{"formula": "orthorhombic O2P2Sr5", "sg": "Pbcm, orthorhombic", "xc": "DFT (r2SCAN)", "total magnetization [μB per formula unit]": 0.00}
{"formula": "trigonal zirconium molybdate (ZrMo2O8)", "sg": "P-3m1, trigonal", "xc": "DFT (r2SCAN)", "total magnetization [μB per formula unit]": 0.00}
{"formula": "tetragonal FeNS2Sr", "sg": "P4/mmm, tetragonal", "xc": "DFT (PBEsol)", "remark": "another spin order may be lower", "total magnetization [μB per formula unit]": 1.51}
{"formula": "orthorhombic CsF6LaPb", "sg": "Imm2, orthorhombic", "xc": "DFT (r2SCAN)", "total magnetization [μB per formula unit]": 0.00}
{"formula": "Sr8PtN4", "sg": "R-3m", "xc": "r2SCAN+rVV10", "total magnetization [μB per formula unit]": 0.00}
{"formula": "tetragonal CuGaTe4Zn2", "sg": "I-42m, tetragonal", "xc": "r2SCAN+rVV10", "total magnetization [μB per formula unit]": 0.00}
{"formula": "orthorhombic Cr3O9Pb2Sr", "sg": "Fmm2, orthorhombic", "xc": "PBE+U", "total magnetization [μB per formula unit]": 0.00}
{"formula": "PdMnBO4", "sg": "Pnma", "xc": "PBE+U", "remark": "another spin order may be lower", "total magnetization [μB per formula unit]": 4.00}
{"formula": "KFeO6Cl", "sg": "P312", "xc": "DFT (PBEsol)", "remark": "another spin order may be lower", "total magnetization [μB per formula unit]": 2.00}
{"formula": "orthorhombic zirconium nitride iodide (ZrNI)", "sg": "Pmmn, orthorhombic", "xc": "DFT (PBE)", "total magnetization [μB per formula unit]": 0.00}
{"formula": "Fe8Pt", "sg": "I4/mmm", "xc": "vdW-DF2", "total magnetization [μB per formula unit]": 18.71}
{"formula": "monoclinic CuIrMn2", "sg": "C2/m, monoclinic", "xc": "DFT (PBEsol)", "total magnetization [μB per formula unit]": 0.00}
{"formula": "Pd2AgTe", "sg": "Fm-3m", "xc": "r2SCAN+rVV10", "total magnetization [μB per formula unit]": 0.00}
{"formula": "MnCoB", "sg": "Ima2", "xc": "DFT (LDA)", "total magnetization [μB per formula unit]": 2.39}
{"formula": "tetragonal Ge3LaPd", "sg": "I4mm, tetragonal", "xc": "DFT (r2SCAN)", "total magnetization [μB per formula unit]": 0.00}
{"formula": "orthorhombic CdInRh", "sg": "Fddd, orthorhombic", "xc": "DFT (r2SCAN)", "total magnetization [μB per formula unit]": 0.00}
{"formula": "tetragonal Pd5SiZr", "sg": "P4/mmm, tetragonal", "xc": "DFT (r2SCAN)", "total magnetization [μB per formula unit]": 0.00}
{"formula": "monoclinic As3InTl4", "sg": "Pc, monoclinic", "xc": "r2SCAN+rVV10", "total magnetization [μB per formula unit]": 0.00}
{"formula": "orthorhombic chromium antimonate (CrSbO4)", "sg": "Cmmm, orthorhombic", "xc": "SCAN", "remark": "other calculations of this phase find no net moment", "total magnetization [μB per formula unit]": 3.0}
{"formula": "monoclinic P7Pt3", "sg": "P21/c, monoclinic", "xc": "r2SCAN+rVV10", "total magnetization [μB per formula unit]": 0.00}
{"formula": "tetragonal Ba2Sb2Te5", "sg": "I4/mmm, tetragonal", "xc": "DFT (r2SCAN)", "total magnetization [μB per formula unit]": 0.00}
{"formula": "magnetoplumbite (lead hexaferrite)", "xc": "r2SCAN+D3", "remark": "D3 may have made this false", "total magnetization [μB per formula unit]": 20.00}
{"formula": "LiMn(O2)(PO4)", "sg": "P42/m", "xc": "hybrid DFT (HSE06)", "total magnetization [μB per formula unit]": 0.00}
{"formula": "MgSnO3", "sg": "R3c", "xc": "DFT (PBEsol)", "total magnetization [μB per formula unit]": 0.00}